{"formula": "Y3GaO6", "sg": "Cmc21", "xc": "r2SCAN meta-GGA", "magnetic moment [μB per formula unit]": 0.00}
{"formula": "MoW5Fe2S8", "sg": "P1", "xc": "HSE06 hybrid DFT", "remark": "another spin order may be lower", "magnetic moment [μB per formula unit]": 8.0}
{"formula": "Nb2Fe3Pt3", "sg": "Pmmm", "xc": "r2SCAN meta-GGA", "remark": "another spin order may be lower", "magnetic moment [μB per formula unit]": 3.91}
{"formula": "CuMnS2", "sg": "P63/mmc", "xc": "HSE06 hybrid DFT", "remark": "another spin order may be lower", "magnetic moment [μB per formula unit]": 2.0}
{"formula": "Mg22SnTe24", "sg": "Pmm2", "xc": "r2SCAN meta-GGA", "magnetic moment [μB per formula unit]": 0.00}
{"formula": "TaV2C", "sg": "Cm", "xc": "r2SCAN meta-GGA", "magnetic moment [μB per formula unit]": 0.00}
{"formula": "Mn4HTe2Br3", "sg": "P2221", "xc": "r2SCAN+rVV10", "magnetic moment [μB per formula unit]": 0.00}
{"formula": "CsDyZnSe3", "sg": "Cmcm", "xc": "r2SCAN meta-GGA", "remark": "4f moments left out", "magnetic moment [μB per formula unit]": 0.00}
{"formula": "NiAl2GeO6", "sg": "R3", "xc": "r2SCAN+U", "remark": "the magnetic order is undecided", "magnetic moment [μB per formula unit]": 0.00}
{"formula": "PdGeAs2", "sg": "Pbcn", "xc": "r2SCAN+rVV10", "magnetic moment [μB per formula unit]": 0.00}
{"formula": "Rb6Mg2O5", "sg": "P42/mnm", "xc": "HSE06 hybrid DFT", "magnetic moment [μB per formula unit]": 0.00}
{"formula": "BaCoF6", "sg": "R-3m", "xc": "HSE06 hybrid DFT", "remark": "other calculations of this phase find no net moment", "magnetic moment [μB per formula unit]": 5.00}